Simulation summary

Formula & Space group & Functional & Result \\
\hline
tetragonal Ga$_{2}$AuHf & P4/mmm, No. 123 & r2SCAN meta-GGA & average Bader volume per Hf atom 14.1 Å^3; average Bader volume per Au atom 22.2 Å^3; average Bader volume per Ga atom 16.1 Å^3 \\
monoclinic CdScO$_{5}$As & C2/c, No. 15 & r2SCAN meta-GGA & average Bader volume per Cd atom 15.8 Å^3; average Bader volume per Sc atom 8.4 Å^3; average Bader volume per As atom 7.7 Å^3; average Bader volume per O atom 14.6 Å^3 \\
monoclinic ZnTeO$_{4}$ & P2/c, No. 13 & r2SCAN meta-GGA & average Bader volume per Zn atom 8.7 Å^3; average Bader volume per Te atom 8.8 Å^3; average Bader volume per O atom 12.4 Å^3 \\
orthorhombic WTmC$_{2}$ & Pnma, No. 62 & r2SCAN meta-GGA & average Bader volume per Tm atom 12.6 Å^3; average Bader volume per W atom 12.7 Å^3; average Bader volume per C atom 12.5 Å^3 \\
monoclinic Pb$_{3}$Tl$_{2}$Br$_{8}$ & C2/m, No. 12 & r2SCAN+rVV10 & average Bader volume per Tl atom 33.6 Å^3; average Bader volume per Pb atom 25.3 Å^3; average Bader volume per Br atom 41.0 Å^3 \\
Ca6Ag3Ge5 & Cm & r2SCAN meta-GGA & average Bader volume per Ca atom 15.0 Å^3; average Bader volume per Ag atom 25.6 Å^3; average Bader volume per Ge atom 33.0 Å^3 \\
monoclinic IrAg$_{2}$O$_{4}$ & C2/m, No. 12 & r2SCAN meta-GGA & average Bader volume per Ag atom 16.5 Å^3; average Bader volume per Ir atom 11.4 Å^3; average Bader volume per O atom 11.2 Å^3 \\
tetragonal RuSi₄Zn & I4/mcm & r2SCAN meta-GGA & average Bader volume per Ru atom 16.7 Å^3; average Bader volume per Zn atom 11.5 Å^3; average Bader volume per Si atom 14.6 Å^3 \\